Simulation summary

Within r2SCAN+rVV10, tantalum lutetium silicon oxide glass (Lu/(Ta+Lu+Si) = 0.22, Si/(Ta+Lu+Si) = 0.19) (remark: a learned potential made the glass) is found to have a glass-limit thermal conductivity at room temperature from Cahill's formula of 0.76 W/mK, a high-temperature k_min from the Cahill model of 0.82 W/mK, a longitudinal sound velocity of 4.06 km s⁻¹ and a transverse acoustic velocity of 2.21 km s⁻¹.
amorphous Si61Y39 oxynitride with 57% N was studied in r2SCAN+rVV10 (remark: a learned potential made the glass), where its glass-limit thermal conductivity at room temperature from Cahill's formula equals 1.2 W/mK, its high-temperature k_min from the Cahill model equals 1.5 W/mK, its longitudinal sound velocity equals 6.89 km s⁻¹ and its transverse acoustic velocity equals 3.70 km s⁻¹.
zinc silicon tungsten oxide glass (Si/(Zn+Si+W) = 0.14, W/(Zn+Si+W) = 0.12) was studied in r2SCAN+rVV10 (remark: a learned potential made the glass), where its glass-limit thermal conductivity at room temperature from Cahill's formula equals 0.91 W/mK, its high-temperature k_min from the Cahill model equals 1.0 W/mK, its longitudinal sound velocity equals 4.85 km s⁻¹ and its transverse acoustic velocity equals 2.42 km s⁻¹.
Within r2SCAN+rVV10, amorphous Si46Te54 (remark: a learned potential made the glass; its conductivities tend to be high) is found to have a glass-limit thermal conductivity at room temperature from Cahill's formula of 0.32 W/mK, a high-temperature k_min from the Cahill model of 0.33 W/mK, a longitudinal sound velocity of 2.80 km s⁻¹ and a transverse acoustic velocity of 1.58 km s⁻¹.
indium zinc tungsten oxide glass (Zn/(In+Zn+W) = 0.23, W/(In+Zn+W) = 0.13) was studied in r2SCAN+rVV10 (remark: a learned potential made the glass), where its glass-limit thermal conductivity at room temperature from Cahill's formula equals 0.84 W/mK, its high-temperature k_min from the Cahill model equals 0.92 W/mK, its longitudinal sound velocity equals 4.59 km s⁻¹ and its transverse acoustic velocity equals 2.28 km s⁻¹.
Within r2SCAN+rVV10, amorphous Hf54Y38Al8 oxynitride with 19% N (remark: a learned potential made the glass) is found to have a glass-limit thermal conductivity at room temperature from Cahill's formula of 0.90 W/mK, a high-temperature k_min from the Cahill model of 0.99 W/mK, a longitudinal sound velocity of 4.95 km s⁻¹ and a transverse acoustic velocity of 2.58 km s⁻¹.
hafnium zirconium aluminum tantalum oxide glass (Zr/(Hf+Zr+Al+Ta) = 0.32, Al/(Hf+Zr+Al+Ta) = 0.16, Ta/(Hf+Zr+Al+Ta) = 0.08) was studied in r2SCAN+rVV10 (remark: a learned potential made the glass), where its glass-limit thermal conductivity at room temperature from Cahill's formula equals 1.0 W/mK, its high-temperature k_min from the Cahill model equals 1.1 W/mK, its longitudinal sound velocity equals 5.33 km s⁻¹ and its transverse acoustic velocity equals 2.79 km s⁻¹.
silicon yttrium aluminum oxide glass (Y/(Si+Y+Al) = 0.36, Al/(Si+Y+Al) = 0.16) was studied in r2SCAN+rVV10 (remark: a learned potential made the glass), where its glass-limit thermal conductivity at room temperature from Cahill's formula equals 1.1 W/mK, its high-temperature k_min from the Cahill model equals 1.3 W/mK, its longitudinal sound velocity equals 6.13 km s⁻¹ and its transverse acoustic velocity equals 3.32 km s⁻¹.
Within r2SCAN+rVV10, Te-As-Se glass (30 at.% As and 11 at.% Se, balance Te) (remark: a learned potential made the glass; its conductivities tend to be high) is found to have a glass-limit thermal conductivity at room temperature from Cahill's formula of 0.24 W/mK, a high-temperature k_min from the Cahill model of 0.24 W/mK, a longitudinal sound velocity of 2.16 km s⁻¹ and a transverse acoustic velocity of 1.17 km s⁻¹.
SbSeS glass (atomic ratio Sb:Se:S = 50:25:25) was studied in r2SCAN+rVV10 (remark: a learned potential made the glass; its conductivities tend to be high), where its glass-limit thermal conductivity at room temperature from Cahill's formula equals 0.29 W/mK, its high-temperature k_min from the Cahill model equals 0.29 W/mK, its longitudinal sound velocity equals 2.37 km s⁻¹ and its transverse acoustic velocity equals 1.31 km s⁻¹.
tin aluminum gallium oxide glass (Al/(Sn+Al+Ga) = 0.25, Ga/(Sn+Al+Ga) = 0.16) was studied in r2SCAN+rVV10 (remark: a learned potential made the glass), where its glass-limit thermal conductivity at room temperature from Cahill's formula equals 1.1 W/mK, its high-temperature k_min from the Cahill model equals 1.2 W/mK, its longitudinal sound velocity equals 5.70 km s⁻¹ and its transverse acoustic velocity equals 2.98 km s⁻¹.
Within r2SCAN+rVV10, amorphous Ge32Si26Ti22Ta20 oxide (remark: a learned potential made the glass) is found to have a glass-limit thermal conductivity at room temperature from Cahill's formula of 0.82 W/mK, a high-temperature k_min from the Cahill model of 0.89 W/mK, a longitudinal sound velocity of 4.36 km s⁻¹ and a transverse acoustic velocity of 2.52 km s⁻¹.
Within r2SCAN+rVV10, silicon yttrium oxide glass (Si₀.₈₅Y₀.₁₅O₁.₉₂₅) (remark: a learned potential made the glass) is found to have a glass-limit thermal conductivity at room temperature from Cahill's formula of 1.0 W/mK, a high-temperature k_min from the Cahill model of 1.2 W/mK, a longitudinal sound velocity of 5.73 km s⁻¹ and a transverse acoustic velocity of 3.41 km s⁻¹.
Within r2SCAN+rVV10, amorphous Si34Ge8Se58 (remark: a learned potential made the glass; its conductivities tend to be high) is found to have a glass-limit thermal conductivity at room temperature from Cahill's formula of 0.34 W/mK, a high-temperature k_min from the Cahill model of 0.34 W/mK, a longitudinal sound velocity of 2.74 km s⁻¹ and a transverse acoustic velocity of 1.54 km s⁻¹.
Within r2SCAN+rVV10, amorphous Hf79Si21 oxynitride with 7% N (remark: a learned potential made the glass) is found to have a glass-limit thermal conductivity at room temperature from Cahill's formula of 0.94 W/mK, a high-temperature k_min from the Cahill model of 1.1 W/mK, a longitudinal sound velocity of 4.89 km s⁻¹ and a transverse acoustic velocity of 2.61 km s⁻¹.
zirconium hafnium titanium lanthanum oxide glass (Hf/(Zr+Hf+Ti+La) = 0.35, Ti/(Zr+Hf+Ti+La) = 0.17, La/(Zr+Hf+Ti+La) = 0.09) was studied in r2SCAN+rVV10 (remark: a learned potential made the glass), where its glass-limit thermal conductivity at room temperature from Cahill's formula equals 0.96 W/mK, its high-temperature k_min from the Cahill model equals 1.1 W/mK, its longitudinal sound velocity equals 5.17 km s⁻¹ and its transverse acoustic velocity equals 2.66 km s⁻¹.